r²SCAN run on K3Cu3P2 in R-3m finished: volume of the unit cell (hexagonal axes, Z = 3) = 555.1 Å³
GFN1-xTB (tight binding) run on GeSi₅ in Cmc2₁ finished: volume of the unit cell (24 atoms) = 576.7 Å³, volume per atom = 24.03 Å³
mBEEF run on Ca3MgCdAl in I4/mmm finished: volume of the unit cell = 687.1 Å³, number of atoms in the cell = 24
r²SCAN+rVV10 run on Ca₄Pd₅P₅ in Cmcm finished: volume of the unit cell = 1030 Å³, number of formula units Z = 4